DFT results

With HSE06 hybrid DFT, we obtain for CuAlSe2(100) surface (P42/m, no. 84) (half a layer of Cu termination above Se, from the bulk band edges) a valence band maximum below the vacuum level of 6.45 eV.
With r2SCAN meta-GGA, we obtain for the (0001) surface of Ba3SrNb2O9 (P63/m) (ending in half a plane of Sr over 3 O, from the bulk band edges) a valence band maximum below the vacuum level of 3.61 eV.
With sX-LDA, we obtain for the (100) surface of Ga3AlBAs5 (Imm2) (7.7 Å film) a valence band maximum below the vacuum level of 5.28 eV.
With r2SCAN+U, we obtain for 2H-BaNiO3(11-20) surface (O termination above BaNiO, from the bulk band edges) a valence band maximum below the vacuum level of 6.10 eV.
Calculations on Cd2HgSSe2(010) surface (Cmc21, no. 36) (11.0 Å thick) with r2SCAN meta-GGA yield a valence band maximum below the vacuum level of 5.90 eV.
With HSE06 hybrid DFT, we obtain for InAlN2(010) surface (Pna21, no. 33) (N termination above InAl, from the bulk band edges) a valence band maximum below the vacuum level of 6.36 eV.
Calculations on La3BiSe6(110) surface (Cmc21, no. 36) (Se termination above La, from the bulk band edges) with r2SCAN+rVV10 yield a valence band maximum below the vacuum level of 5.46 eV.
Calculations on Cs2K4Fe2O5(11-1) surface (C2/m, no. 12) (Cs termination above K, from the bulk band edges) with HSE06 hybrid DFT yield a valence band maximum below the vacuum level of 2.20 eV.
Calculations on Ge4SeS3(001) surface (Pm, no. 6) (Se termination above Ge, from the bulk band edges) with r2SCAN+rVV10 yield a valence band maximum below the vacuum level of 4.85 eV.
Calculations on the (10-1) surface of BaMo3O10 (P21/c) (ending in 2 O over O, Mo, MoO, O, half a plane of O, Ba, O, Mo, 2 O, O, 2 O, O and Mo, pattern: 2 of 2 that end so, from the bulk band edges) with HSE06 hybrid DFT yield a valence band maximum below the vacuum level of 9.51 eV.
Calculations on β-Li3TaO4(010) surface (Li3O3 termination above TaO, from the bulk band edges) with r2SCAN meta-GGA yield a valence band maximum below the vacuum level of 6.56 eV.
With r2SCAN meta-GGA, we obtain for the (0001) surface of Ca3AlP3 (P63/m) a valence band maximum below the vacuum level of 4.77 eV.
With r2SCAN meta-GGA, we obtain for the (001) surface of Li3Ba2NbN4 (C2/c) (ending in Li over BaN, from the bulk band edges) a valence band maximum below the vacuum level of 3.06 eV.
With r2SCAN meta-GGA, we obtain for monoclinic Y2WO6(100) surface (half a layer of YO2 termination above O, from the bulk band edges) a valence band maximum below the vacuum level of 6.91 eV.
Calculations on the (100) surface of rock-salt NaCl (Fm-3m) (ending in NaCl over NaCl, from the bulk band edges) with HSE06 hybrid DFT yield a valence band maximum below the vacuum level of 7.57 eV. In the lab, NaCl (Fm-3m) shows a surface ionisation energy of 9 eV.
With r2SCAN meta-GGA, we obtain for Ca2WO5(21-1) surface (P21/c, no. 14) a valence band maximum below the vacuum level of 6.38 eV.
With r2SCAN meta-GGA, we obtain for Sn2Nb2O7(010) surface (C2/m, no. 12) a valence band maximum below the vacuum level of 5.42 eV.
With HSE06 hybrid DFT, we obtain for SrLaCuSe3(010) surface (Cmcm, no. 63) (half a layer of Sr termination above 2 Se, from the bulk band edges) a valence band maximum below the vacuum level of 3.87 eV.
Calculations on BiAsO4(001) surface (I41/a, no. 88) (2 O termination above BiAs, from the bulk band edges) with HSE06 hybrid DFT yield a valence band maximum below the vacuum level of 8.36 eV.
With r2SCAN+rVV10, we obtain for K2MoO4(001) surface (C2/m, no. 12) a valence band maximum below the vacuum level of 6.89 eV.
With r2SCAN+rVV10, we obtain for a two-dimensional structure of CoCl3 (R-3, no. 148) (thickness of 2 layers) a valence band maximum below the vacuum level of 7.15 eV.
Calculations on InAl3PAs3(11-20) surface (R3m, no. 160) (10.1 Å thick) with HISS yield a valence band maximum below the vacuum level of 6.06 eV.
With r2SCAN meta-GGA, we obtain for wurtzite-derived Zn3MoN4(010) surface (Zn2N2 termination above ZnMoN, from the bulk band edges) a valence band maximum below the vacuum level of 5.68 eV.
With HISS+SOC, we obtain for Ba3Se2Po(11-20) surface (P-3m1, no. 164) (9.5 Å thick) a valence band maximum below the vacuum level of 3.97 eV.
Calculations on pseudobrookite-type Al2TiO5(010) surface (2 O termination above 2 Al, from the bulk band edges) with HSE06 hybrid DFT yield a valence band maximum below the vacuum level of 9.08 eV.
With HSE06 hybrid DFT, we obtain for the (110) surface of Zn4SeS3 (P-43m) (ending in Zn2SeS over Zn2S2, from the bulk band edges) a valence band maximum below the vacuum level of 6.67 eV.
With SG4, we obtain for the (100) surface of CsGeTaS5 (P-1) (13.2 Å film) a valence band maximum below the vacuum level of 5.11 eV.
Calculations on YCu2O4(110) surface (I41/a, no. 88) (half a layer of Y termination above O, from the bulk band edges) with r2SCAN meta-GGA yield a valence band maximum below the vacuum level of 4.58 eV.
Calculations on Ca2RuO4(010) surface (Pbca, no. 61) (O termination above Ca, from the bulk band edges) with r2SCAN meta-GGA yield a valence band maximum below the vacuum level of 4.38 eV.
Calculations on the (110) surface of WOBr4 (I4) with r2SCAN meta-GGA yield a valence band maximum below the vacuum level of 7.22 eV.
Calculations on ZnAl2GeN4(102) surface (I-42m, no. 121) with r2SCAN meta-GGA yield a valence band maximum below the vacuum level of 5.34 eV.
With r2SCAN meta-GGA, we obtain for Ge5Si11(001) surface (P1, no. 1) (half a layer of Ge termination above Si, Ge and Si, from the bulk band edges) a valence band maximum below the vacuum level of 4.95 eV.